First-principles data

Compound & Symmetry & Theory & Result \\
\hline
chalcopyrite AlAgS$_{2}$ & - & PBEsol+D3 & unit cell volume (Z = 4) 327.7 Å³ \\
Pt2CoGa & P4/mmm & DFT-r2SCAN & conventional cell volume (4 atoms) 56.12 Å³; volume per atom 14.03 Å³ \\
Zr$_{2}$Hf$_{2}$S$_{7}$Se & Cm & DFT-r2SCAN & unit cell volume 570.0 Å³; number of atoms in the cell 24 \\
intermetallic Ta$_{2}$NbMo$_{3}$ & P4/mmm & DFT-PBEsol & cell volume V (6 atoms) 97.80 Å³ \\
lithium yttrium selenide LiYSe$_{2}$ & P3m1 & DFT-HSE06 & conventional cell volume 101.0 Å³; number of formula units Z 1; volume per atom 25.26 Å³ \\
Zn$_{3}$La$_{3}$SbSi$_{2}$O$_{14}$ & P321 & DFT-HSE06 & unit cell volume 307.1 Å³; number of formula units Z 1 \\
Cs2HfBr5I & I4mm & PET-OMat-S (machine-learned potential) & cell volume V (Z = 2) 740.8 Å³ \\
Zn$_{6}$SeTe$_{5}$ & Pmm2 & r2SCAN+rVV10 & unit cell volume (Z = 1) 325.3 Å³ \\
silver gold zinc silicide AgAu$_{4}$Zn$_{2}$Si & R$\bar{3}$m & DFT-r2SCAN & volume of the conventional unit cell (hexagonal axes) 405.4 Å³; number of formula units Z 3 \\
Rb3BO3 & P-1 & DFT-PBE & unit cell volume 312.3 Å³; number of atoms in the cell 14 \\
silver gold fluoride AgAuF$_{3}$ & Pmmn & DFT-r2SCAN & unit cell volume 149.1 Å³; number of atoms in the cell 10 \\
manganese technetium iodide MnTcI$_{6}$ & P312 & r2SCAN+U+rVV10 & cell volume (Z = 1) 288.2 Å³ \\